Calculated properties

HSE06 predicts that O on As's site next to interstitial H in zinc-blende GaAs in F-43m has a metastable transition level above valence band (+2/+1) of 0.57 eV, a metastable transition level below conduction band (+2/+1) of 0.78 eV, a metastable transition level above valence band (+1/0) of 0.20 eV and a metastable transition level below conduction band (+1/0) of 1.15 eV.
r2SCAN+SOC predicts that YP7 in P21/c (remark: The undoped crystal's own electrons and holes change the coefficient by 10 μV/K or more up to 10¹⁸ per cm³ at 600 K and up to 10¹⁹ at 900 K, and the second set's often at heavier doping and lower temperature too. Those values, of which some even have their sign reversed, hang on the gap, and on giving electrons and holes the same relaxation time. r2SCAN usually makes a gap too narrow. HSE06 gives these bands a gap of 1.14 eV) has a undoped Seebeck coefficient (600 K) of -64 μV/K and a undoped Seebeck coefficient (900 K) of -106 μV/K.
r2SCAN gives Zn2Pt3Mo in P4/mmm, #123 a states at Fermi level with spin-orbit coupling of 0.44 per eV per atom.
PBE0 gives a Mg_Hf-Mg_Hf pair in monoclinic hafnium oxide (remark: the host may rearrange around Mg_Hf–Mg_Hf(0); the host may rearrange around Mg_Hf–Mg_Hf(-1)) a transition level above valence band (0/-1) of 1.57 eV.
r2SCAN gives Ga3Y4Si in Pmm2, #25 a bulk modulus of 77 GPa.
PBEsol predicts that AlWO4 in C2/m, #12 (-2% (001) biaxial strain) has a lowest optical phonon at the zone centre (negative if imaginary) of 153.7 cm⁻¹.
r2SCAN gives CaNi4Ga in Cmmm an electrons per atom (filled shells, Ni 3d) of 8.9, a band centre from the Fermi level (filled shells, Ni 3d) of -1.66 eV, an electrons per atom (filled shells, Ga 4s) of 1.4, a band centre from the Fermi level (filled shells, Ga 4s) of -7.17 eV, an electrons per atom (filled shells, Ga 4p) of 2.7 and a band centre from the Fermi level (filled shells, Ga 4p) of -3.39 eV.
rigid-ion Morse (force field) predicts that Zn7SrO8 in P3m1, #156 has a shear modulus (Hill average) of 25.73 GPa, a Young's modulus (Hill average) of 72.16 GPa, an elastic constant C11 of 157.2 GPa, an elastic constant C12 of 114.5 GPa, an elastic constant C13 of 101.5 GPa and an elastic constant C33 of 158.6 GPa.
r2SCAN predicts that RaLi3P2 in C2/m, #12 has an electron mass (along c) of 0.35 m_e, an electron mass (along b) of 0.72 m_e and an electron mass (normal to the bc plane) of 3.7 m_e.
r2SCAN gives GaCu2Y3 in P-3m1, #164 a density of 5.95 g/cm³, an energy above competing phases of 42 meV/atom, a cohesive energy of 4.21 eV/atom and a states at Fermi level of 0.54 per eV per atom.
r2SCAN gives Sr2Pd4Zn5 in Fmmm a shear modulus of 32.2 GPa, a Young's modulus of 84.8 GPa, a Poisson ratio of 0.32, a density of 7.18 g/cm³, a hydrostatic bulk modulus of 74.8 GPa and a universal anisotropy index of 0.46.
r2SCAN+rVV10 with HSE06 band edges gives the cubic BaF2 (111)/cubic SnTe (111) heterointerface a valence offset (film less substrate) of -5.25 eV and a conduction offset (film less substrate) of 3.33 eV.
r2SCAN predicts that ZnPd3La4 in Pmm2, #25 has an absorption of a small sphere in water (400 to 700 nm) of 22 μm²/μm³ and an absorption of a small sphere in water (700 to 1350 nm) of 6.8 μm²/μm³.
PBEsol+DMFT at 600 K with a fixed double counting predicts that LaFeSiH in Pnma has a magnetic ions' share of the states at the poorer edge of the gap by DMFT, taken as 0 if there is no gap or a wide band sets it of 0.00 %.
r2SCAN+U gives PtCoF6 in R-3, #148 an other spins edge below the valence band top of 0.22 eV and an other spins edge above the conduction band bottom of 0.03 eV.
r2SCAN gives Pt7Nb in C2/m, #12 a states at Fermi level with spin-orbit coupling of 0.73 per eV per atom and a cohesive energy with spin-orbit coupling of 5.69 eV/atom.
PBEsol predicts that Zn4MgSSe4 in I-4m2, #119 (uniaxial strain ∥ [001]: -2%) has a lowest optical phonon at the zone centre (negative if imaginary) of 46.80 cm⁻¹.
HSE06 predicts that GaSr2Si in Amm2, #38 has an energy of formation of -0.47 eV/atom.
r2SCAN+rVV10 predicts that SnCu2Te3 in Fdd2, #43 has a mean Bader charge (Cu) of 0.20 e, a mean Bader charge (Sn) of 0.73 e and a mean Bader charge (Te) of -0.38 e.
r2SCAN gives Pt2NiIn in P4/mmm a sizes of spin moments (with spin-orbit coupling, Ni) of 0.68 μB and a net spin moment (with spin-orbit coupling) of 0.80 μB per formula unit.
r2SCAN gives PtRhFeTa in Pmmm, #47 a states at the Fermi level of 0.30 per eV per atom.
r2SCAN predicts that CuDyOSe in P4/nmm, #129 has a highest phonon frequency of 607 cm-1, a highest longitudinal phonon frequency at gamma of 574 cm-1, a mean phonon frequency of 203 cm-1, a Debye temperature of the mean phonon frequency of 390 K, a widest phonon gap of 149 cm-1 and a zero point energy of 37.8 meV/atom.
r2SCAN predicts that Hf2ZnCaN4 in Cmcm, #63 has an energy above hull of 57 meV/atom, a cohesive energy of 5.87 eV/atom, a density of 8.61 g/cm³ and a formation energy with spin-orbit coupling of -1.436 eV/atom.
r2SCAN predicts that TcAlY7Si7O28 in P1, #1 (remark: the magnetic order is undecided) has a net moment of 0.07 μB/atom.